At the r2SCAN+U level, fresnoite-type K$_{2}$V$_{3}$O$_{8}$ shows a hole mass (in the ab plane) of 4.8 m_e. At the r2SCAN level, Bi$_{2}$P$_{4}$O$_{13}$ in C2/c shows a calculated least direct gap of 5.42 eV and a calculated band gap with spin-orbit coupling of 4.37 eV. According to r2SCAN with HSE06 band edges, Mg incorporated on the Ga sublattice (Mg$_\text{Ga}$) in CuGaOS in P2$_{1}$/c (at the chemical potential limit most favorable to the defect) has a formation energy with Fermi level in mid gap of 0.57 eV. According to r2SCAN, ThTcAsN in P4/nmm has a field gradient Vzz (N) of 0.76 ×10²¹ V/m², a field gradient's asymmetry (N) of 0.00, a quadrupole coupling size (N) of 0.374 MHz and a highest NQR line (N) of 0.281 MHz. According to r2SCAN, Ca2SnO4 in Pbam (+1.5% biaxial strain in the (010) plane) has an energy relative to the unstrained cell of 3.892 meV/atom and a mean in-plane stress, positive in tension of 3.301 GPa. According to r2SCAN, LaTi$_{2}$MgC in P4/mmm (remark: doubtful: the cells may be in different spin or electronic states, so their differences needn't come from the stated change) has a density of states within about 0.2 eV of the Fermi level of 1.090 states/eV per atom. According to r2SCAN, Sm$_{3}$Cu$_{3}$Sb$_{4}$ in I-43d (T = 600 K) has a frequency below which heat is carried in 100 nm grains (50%) of 49 cm-1 and a frequency below which heat is carried in 100 nm grains (90%) of 123 cm-1. At the r2SCAN level, Ti$_{4}$NiZn in P4/mmm shows a unscreened plasma energy of free electrons of 3.36 eV, a least unscreened plasma energy over polarisations of 2.61 eV, a lowest plasmon of 16.10 eV, a sunlight absorbed by an opaque piece of 41 %, a daylight through a 10 nm film of 18 % and a width of hyperbolic range of 0.00 eV.